Compound	Space group	Theory	Result
lithium manganese phosphate	Pnma	r2SCAN+U	rms displacement along one axis at 0 K (Li) 0.097 Å; rms displacement along one axis at 0 K (Mn) 0.044 Å; rms displacement along one axis at 0 K (P) 0.041 Å; rms displacement along one axis at 0 K (O) 0.058 Å
indium monotelluride-II	-	r2SCAN+rVV10	rms displacement along one axis at 0 K (In) 0.046 Å; rms displacement along one axis at 0 K (Te) 0.043 Å
Cs2Gd6N2Te7	C2/m	r2SCAN+rVV10	rms displacement along one axis at 0 K (Cs) 0.051 Å; rms displacement along one axis at 0 K (Gd) 0.035 Å; rms displacement along one axis at 0 K (N) 0.057 Å; rms displacement along one axis at 0 K (Te) 0.041 Å
fluorite-type niobium dihydride	-	r²SCAN	rms displacement along one axis at 0 K (Nb) 0.036 Å; rms displacement along one axis at 0 K (H) 0.119 Å
manganese	I-43m	r²SCAN	rms displacement along one axis at 0 K (Mn) 0.046 Å
ZnSnF6	R-3	r²SCAN	rms displacement along one axis at 0 K (Zn) 0.043 Å; rms displacement along one axis at 0 K (Sn) 0.035 Å; rms displacement along one axis at 0 K (F) 0.065 Å
Al4As2O9	Pbam	r²SCAN	rms displacement along one axis at 0 K (Al) 0.042 Å; rms displacement along one axis at 0 K (As) 0.035 Å; rms displacement along one axis at 0 K (O) 0.053 Å
FeAl(BO3)2	R-3	r2SCAN+U	rms displacement along one axis at 0 K (Fe) 0.038 Å; rms displacement along one axis at 0 K (Al) 0.042 Å; rms displacement along one axis at 0 K (B) 0.049 Å; rms displacement along one axis at 0 K (O) 0.050 Å
CsAu3S2	P-3m1	r2SCAN+rVV10	rms displacement along one axis at 0 K (Cs) 0.052 Å; rms displacement along one axis at 0 K (Au) 0.044 Å; rms displacement along one axis at 0 K (S) 0.056 Å
InGa2N3	Cmc21	r²SCAN	rms displacement along one axis at 0 K (In) 0.033 Å; rms displacement along one axis at 0 K (Ga) 0.035 Å; rms displacement along one axis at 0 K (N) 0.050 Å
6H-perovskite Ba3NiIr2O9	-	r2SCAN+U	rms displacement along one axis at 0 K (Ba) 0.037 Å; rms displacement along one axis at 0 K (Ni) 0.040 Å; rms displacement along one axis at 0 K (Ir) 0.027 Å; rms displacement along one axis at 0 K (O) 0.061 Å
Ca6SeS5	C2/m	r²SCAN	rms displacement along one axis at 0 K (Ca) 0.051 Å; rms displacement along one axis at 0 K (Se) 0.042 Å; rms displacement along one axis at 0 K (S) 0.052 Å
cadmium phosphorus triselenide	R-3	r2SCAN+rVV10	rms displacement along one axis at 0 K (Cd) 0.049 Å; rms displacement along one axis at 0 K (P) 0.047 Å; rms displacement along one axis at 0 K (Se) 0.046 Å
Ho2CoIn8	P4/mmm	r²SCAN	rms displacement along one axis at 0 K (Ho) 0.034 Å; rms displacement along one axis at 0 K (Co) 0.044 Å; rms displacement along one axis at 0 K (In) 0.040 Å
CaRh3B2	P6/mmm	r²SCAN	rms displacement along one axis at 0 K (Ca) 0.052 Å; rms displacement along one axis at 0 K (Rh) 0.033 Å; rms displacement along one axis at 0 K (B) 0.060 Å
RuB	P-6m2	r²SCAN	rms displacement along one axis at 0 K (Ru) 0.028 Å; rms displacement along one axis at 0 K (B) 0.056 Å
IrSbSe4	C2/m	r2SCAN+rVV10	rms displacement along one axis at 0 K (Ir) 0.028 Å; rms displacement along one axis at 0 K (Sb) 0.036 Å; rms displacement along one axis at 0 K (Se) 0.039 Å
SrBi2O6	P63/mcm	r²SCAN	rms displacement along one axis at 0 K (Sr) 0.042 Å; rms displacement along one axis at 0 K (Bi) 0.030 Å; rms displacement along one axis at 0 K (O) 0.060 Å
MgGaRhO4	Imma	r²SCAN	rms displacement along one axis at 0 K (Mg) 0.048 Å; rms displacement along one axis at 0 K (Ga) 0.035 Å; rms displacement along one axis at 0 K (Rh) 0.028 Å; rms displacement along one axis at 0 K (O) 0.050 Å
Ca2Bi	I4/mmm	r2SCAN+rVV10	rms displacement along one axis at 0 K (Ca) 0.057 Å; rms displacement along one axis at 0 K (Bi) 0.036 Å
Y3O2F5	Pnma	r²SCAN	rms displacement along one axis at 0 K (Y) 0.035 Å; rms displacement along one axis at 0 K (O) 0.053 Å; rms displacement along one axis at 0 K (F) 0.063 Å
SrMgPt	Pnma	r²SCAN	rms displacement along one axis at 0 K (Sr) 0.044 Å; rms displacement along one axis at 0 K (Mg) 0.060 Å; rms displacement along one axis at 0 K (Pt) 0.037 Å
BaMn(BO3)2	R-3	r2SCAN+U	rms displacement along one axis at 0 K (Ba) 0.038 Å; rms displacement along one axis at 0 K (Mn) 0.036 Å; rms displacement along one axis at 0 K (B) 0.052 Å; rms displacement along one axis at 0 K (O) 0.057 Å
Cs2V4O9	P42/m	r2SCAN+U	rms displacement along one axis at 0 K (Cs) 0.049 Å; rms displacement along one axis at 0 K (V) 0.040 Å; rms displacement along one axis at 0 K (O) 0.064 Å
Zn2GaV3O8	R-3	r2SCAN+U	rms displacement along one axis at 0 K (Zn) 0.040 Å; rms displacement along one axis at 0 K (Ga) 0.036 Å; rms displacement along one axis at 0 K (V) 0.037 Å; rms displacement along one axis at 0 K (O) 0.051 Å
BaAuF6	P-1	r²SCAN	rms displacement along one axis at 0 K (Ba) 0.040 Å; rms displacement along one axis at 0 K (Au) 0.032 Å; rms displacement along one axis at 0 K (F) 0.067 Å